Computed values

DFT (PBEsol) predicts that AgGaSnS4 in I-4 has a volume of 23.3 Å³/atom. r2SCAN meta-GGA predicts that Na$_2$NbO$_3$F in P4/nmm has a volume of 13.3 Å³/atom.